DFT results

Nb2TaSiGe5 (C2) was studied in HSE03+SOC, where its computed bandgap equals 0.00 eV.